Computed values

When Y4SiSeS2 [P2/m] is calculated with DFT (r2SCAN), the optical absorption per unit volume of a small spherical particle in water between 400 and 700 nm is 20 μm²/μm³ and the optical absorption per unit volume of a small spherical particle in water between 700 and 1350 nm is 19 μm²/μm³. We ran r2SCAN+U on CoFeTa4O12 [Cmmm, orthorhombic] (at 300 kelvin) and found that its ω at 50% κ_ph accumulation is 73 cm-1 and its ω at 90% κ_ph accumulation is 246 cm-1. When holes in monoclinic SiAs [C2/m] is calculated with r2SCAN with spin–orbit coupling (remark: The undoped crystal's own electrons and holes change the coefficient by 10 μV/K or more up to 10¹⁸ per cm³ at 900 K, and the second set's often at heavier doping and lower temperature too. Those values hang on the gap, and on giving electrons and holes the same relaxation time. r2SCAN usually makes a gap too narrow. HSE06 gives these bands a gap of 1.52 eV), the max. power factor/τ (T = 300 K) is 9.9 ×10¹⁰ W/(m K² s), the max. power factor/τ (T = 600 K) is 17 ×10¹⁰ W/(m K² s) and the max. power factor/τ (T = 900 K) is 24 ×10¹⁰ W/(m K² s). We ran r2SCAN with spin–orbit coupling on hole transport in orthorhombic germanium selenide (remark: The undoped crystal's own electrons and holes change the coefficient by 10 μV/K or more up to 10¹⁸ per cm³ at 900 K, and the second set's often at heavier doping and lower temperature too. Those values hang on the gap, and on giving electrons and holes the same relaxation time. r2SCAN usually makes a gap too narrow. HSE06 gives these bands a gap of 1.34 eV) and found that its max. power factor/τ (T = 300 K) is 11 ×10¹⁰ W/(m K² s), its max. power factor/τ (T = 600 K) is 33 ×10¹⁰ W/(m K² s) and its max. power factor/τ (T = 900 K) is 53 ×10¹⁰ W/(m K² s). When Ag2GeS3 [Cc] is calculated with DFT (r2SCAN), the energy offset between the first and second valence bands is 0.12 eV. We ran DFT (r2SCAN) on germanium-site rhenium (Re_Ge) in stannite-type Cu2ZnGeTe4 (1 of 5 replaced) and found that its calculated highest occupied to lowest unoccupied eigenvalue gap is 0.000 eV. In experiments on SiO2 (C2/c), the bulk modulus is 96 GPa (coesite, single crystal, 298 K, isothermal, diamond-anvil single-crystal XRD). We ran DFT (r2SCAN) on coesite (silica) and found that its bulk elastic modulus is 105 GPa. When the (101) surface of BaNb4O6 [P4/mmm] (ending in half a plane of BaNb over NbO2) is calculated with DFT (r2SCAN), the work function is 2.81 eV. When Mn2TiSn [Fm-3m] (j: 0.9, double counting: fixed, bands: r2scan, kelvin: 600) is calculated with r2SCAN+DMFT at 600 K with J = 0.9 eV and a fixed double counting, paramagnetic, the gap in the paramagnetic DMFT spectral function is 0.0 eV and the largest equal-time local moment ⟨m_z²⟩^(1/2) from dynamical mean-field theory (DMFT) is 3.10 μ_B. We ran r2SCAN+rVV10 on C12H16Br2N4NiO4 [P2_1/c, monoclinic] and found that its enthalpy of formation is -0.39 eV atom⁻¹. We ran r2SCAN+DMFT at 600 K with a fixed double counting on ScFeGe [P-62m] and found that its proportion of states on the magnetic ions at the poorer edge of the DMFT band gap, defined as 0 if the gap is absent or set by a broad band is 0.00 % and its mean long-time local moment on iron in dynamical mean-field theory is 1.27 μ_B. We ran DFT (r2SCAN) on Ti2MoPd [Fm-3m, cubic] and found that its interband part of Im ε(ω) at a photon energy of 0.5 eV is 78, its interband part of Im ε(ω) at a photon energy of 0.75 eV is 68, its interband part of Im ε(ω) at a photon energy of 1 eV is 65, its interband part of Im ε(ω) at a photon energy of 1.25 eV is 47, its interband part of Im ε(ω) at a photon energy of 1.5 eV is 40 and its interband part of Im ε(ω) at a photon energy of 2 eV is 25. When Pt5NiZn4 [P4/mmm, tetragonal] is calculated with DFT (r2SCAN), the lattice parameter along the a axis is 3.114 angstrom, the c-axis lattice parameter is 14.43 angstrom, the crystallographic density D_x is 15.38 g/cm^3 and the average nearest-neighbor distance is 2.624 angstrom. We ran r2SCAN+U on KV3O7 [C2/m] and found that its electron effective mass for density of states calculations is 9.4 m₀, its effective conduction band density of states (300 K) is 7.2e+20 cm^-3, its gap to the next-higher conduction band in the same spin channel is 0.00 eV, its energy separation to the opposite-spin conduction band minimum is 0.25 eV, its hole effective mass m_h* is 6.4 m₀ and its density of states effective mass of holes is 8.2 m₀. We ran DFT (r2SCAN) on LaTi4Pd2 [I41/amd] and found that its crystallographic density D_x is 6.56 g/cm^3, its formation energy with respect to competing phases is 40 meV per atom, its cohesive energy per atom is 4.81 eV atom⁻¹ and its DOS at the Fermi level is 1.08 per eV per atom. When Cu6GaSn [P-6m2, hexagonal] is calculated with DFT (r2SCAN), the interband part of Im ε(ω) at a photon energy of 0.5 eV is 81, the interband part of Im ε(ω) at a photon energy of 0.75 eV is 22, the interband part of Im ε(ω) at a photon energy of 1 eV is 8.9, the interband part of Im ε(ω) at a photon energy of 1.25 eV is 5.2, the interband part of Im ε(ω) at a photon energy of 1.5 eV is 3.8 and the interband part of Im ε(ω) at a photon energy of 2 eV is 6.2.